Simulation summary

[r2SCAN] Sc6ZnAl5 (Cmmm): elastic constant (C11) = 184 GPa, elastic constant (C12) = -9.1 GPa, elastic constant (C13) = 72.9 GPa, elastic constant (C22) = 184 GPa, elastic constant (C23) = 71.3 GPa, elastic constant (C33) = 103 GPa
[HSE06] triclinic Co3 Mn3 O16 V2 (P1): sizes of the largest moments within atomic spheres (Mn) = 2.64 μB, sizes of the largest moments within atomic spheres (Co) = 1.12 μB, sizes of the largest moments within atomic spheres (O) = 0.13 μB
[MACE-MPA-0 (machine-learned potential)] trigonal Pt3 S1 Se7 Sn1 (P3m1), V_{Se}[0] defect (site 5 of 7), pure-element reservoirs, 48-atom supercell (remark: doubtful: it includes the strain energy of another functional's geometry): formation energy = 1.60 eV
[r2SCAN] CaBe2Ge2-type LaIr₂Si₂: highest phonon energy = 51 meV
[r2SCAN] SrMg2Al (Cmcm): theoretical band gap = 0.00 eV
[r²SCAN+rVV10] orthorhombic Bi₂GeO₅(100) grown on orthorhombic calcium manganite (010): work of separation = 2.42 J/m², shortest distance across = 1.89 Å, interface dipole = -3.58 eV
[r²SCAN+rVV10] monoclinic Ag1 Br5 Hg1 Rb1 (C2/c): plasma frequency = 1.31 eV, rms Fermi velocity = 3.03 ×10⁵ m/s, resistivity times mean free path = 91.3 ×10⁻¹⁶ Ω m², lowest plasma frequency = 0.49 eV, highest plasma frequency = 1.83 eV, resistivity times mean free path along best axis = 49.9 ×10⁻¹⁶ Ω m²
[rSCAN] CdZn2Bi2 (P-3m1): theoretical band gap = 0.00 eV
[r2SCAN] tetragonal La1 Pd4 Si2 (P4₂/mnm): electrons per atom (filled shells, La 5d) = 2.2, band centre from the Fermi level (filled shells, La 5d) = -2.91 eV, electrons per atom (filled shells, La 4f) = 0.2, band centre from the Fermi level (filled shells, La 4f) = -2.23 eV, electrons per atom (filled shells, Pd 4d) = 9.2, band centre from the Fermi level (filled shells, Pd 4d) = -3.43 eV
[r²SCAN+rVV10] monoclinic Ag1 Hg1 S1 (C2/m): electrons per atom (filled shells, Ag 4d) = 9.8, band centre from the valence band top (filled shells, Ag 4d) = -3.79 eV, electrons per atom (filled shells, Hg 5d) = 9.9, band centre from the valence band top (filled shells, Hg 5d) = -6.55 eV, electrons per atom (filled shells, S 3p) = 5.0, band centre from the valence band top (filled shells, S 3p) = -2.82 eV
[LDA] tetragonal Mo1 Nb2 Ni1 Ti2 (P4mm) (remark: doubtful: it includes the strain energy of another functional's geometry): formation energy = -0.11 eV/atom
[r2SCAN] Er5Ru19P12 (P-62m): resistivity times mean free path along worst axis = 67.6 ×10⁻¹⁶ Ω m²
[r2SCAN] tetragonal Cu2 Eu1 Si2 (I4/mmm): elastic constant (C11) = 195 GPa, elastic constant (C12) = 31.4 GPa, elastic constant (C13) = 70.4 GPa, elastic constant (C33) = 178 GPa, elastic constant (C44) = 80.7 GPa, elastic constant (C66) = 56.4 GPa
[r2SCAN] Ca2PdH6 (I4/mmm): width of hyperbolic range = 2.37 eV, mean interband ε2 from 800 to 2500 nm = 3.7
[r²SCAN+U] trigonal Fe2 O9 Ru1 Sr3 (P-3m1): shear modulus = 83.8 GPa, Young's modulus = 216 GPa, Poisson ratio = 0.29, density = 5.77 g/cm³, hydrostatic bulk modulus = 169 GPa, universal anisotropy index = 0.24
[r²SCAN+rVV10] monoclinic Ga2 Se1 Te2 (Cc): density = 5.33 g/cm³, energy above competing phases = 15 meV/atom, cohesive energy = 3.23 eV/atom
[r2SCAN] rhombohedral Se1 Zn1 (R3m) (remark: signs depend on the cell's orientation): second-harmonic coefficient (d33) = 25.3 pm/V, second-harmonic coefficient (d31) = -10.9 pm/V, second-harmonic coefficient (d22) = 6.14 pm/V
[TM] Hf2In2N (R-3m): volume = 18.3 Å³/atom
[HSE06] GaI2 (C2/m): theoretical least direct gap = 2.49 eV, theoretical band gap with spin-orbit coupling = 2.23 eV, theoretical least direct gap with spin-orbit coupling = 2.36 eV
[r2SCAN] orthorhombic Cu1 O4 Pd1 Sc1 (Imma): formation energy = -1.69 eV/atom
[PET-OMAD-S (machine-learned potential)] CuCdGaS3 (Cm): shear modulus (Hill average) = 25.94 GPa, Young's modulus (Hill average) = 69.57 GPa, Poisson's ratio (Hill average) = 0.341, longitudinal speed of sound in a polycrystal = 4.792 km/s, transverse speed of sound in a polycrystal = 2.354 km/s, elastic Debye temperature = 288.9 K
[r2SCAN] Ba2CuH4Cl (Ama2): net magnetic moment = 0.00 μB/atom
[MVS] rhombohedral Ag3 Se1 Ta1 Te3 (R3m): hole mass (harmonic mean over directions) = 0.498 m_e
[r²SCAN+rVV10] monoclinic Ag1 As3 Sn2 (Cc), absolute temperature 300 K (remark: metallic, and in good metals electrons carry most of the heat; the lattice part leaves out scattering by electrons, so may be too high): lattice thermal conductivity within one 100 nm grain (a) = 1.7 W/(m K), lattice thermal conductivity within one 100 nm grain (b) = 1.6 W/(m K), lattice thermal conductivity within one 100 nm grain (c) = 1.9 W/(m K)